Computed values

At the r²SCAN level, ScAg7 [Fm-3m] shows an average interband ε₂ between 800 and 2500 nm of 52.
At the HSE06 + SOC level, AlP/AlAs0.5625P0.4375 on In0.125Ga0.875P(001) shows a conduction band offset of AlAs0.5625P0.4375 with respect to AlP of 0.101 eV, a valence band offset of AlP with respect to AlAs0.5625P0.4375 of -0.403 eV, a calculated band gap Eg of AlP of 2.202 eV and a calculated band gap Eg of AlAs0.5625P0.4375 of 1.900 eV.
At the r2SCAN+rVV10 level, InSnTe [R-3m, rhombohedral] shows a vibrational Helmholtz free energy at 50 K of 18 meV per atom, a vibrational Helmholtz free energy at 100 K of 10 meV per atom, a vibrational Helmholtz free energy at 200 K of -21 meV per atom, a vibrational Helmholtz free energy at 298 K of -63 meV per atom, a vibrational Helmholtz free energy at 600 K of -237 meV per atom and a vibrational Helmholtz free energy at 1000 K of -528 meV per atom.
At the r2SCAN+rVV10 with HSE06 band edges level, monoclinic HfZrO4(001) [ferroelectric hafnia (100)] contacted by hexagonal LaGa2(0001) (remark: this method failed a lab check: a barrier's change between two metals on one substrate) shows a Schottky barrier height for electrons of 1.04 eV and a Schottky barrier height for holes of 4.68 eV.